| crystal | space group | functional | result |
|---|---|---|---|
| tetragonal VNi14Si | P4/mmm | r²SCAN + SOC | V orbital moment for magnetization along the c axis -0.012 μ_B; mL(V) with spins along the a direction -0.007 μ_B |
| TiFeIn5 | P4/mmm | r²SCAN + SOC | Fe orbital moment for magnetization along the c axis 0.059 μ_B; mL(Fe) with spins along the a direction 0.078 μ_B |
| tetragonal Nb2Co2Ga | P4/mbm | r²SCAN + SOC | Co orbital moment for magnetization along the c axis 0.039 μ_B; mL(Nb) with spins along the a direction 0.000 μ_B; mL(Co) with spins along the a direction 0.040 μ_B |
| TiMn5Co6 | Immm | r²SCAN + SOC | mL(Ti) with spins along the a direction -0.009 μ_B; m_orb(Ti) for M ∥ b -0.010 μ_B |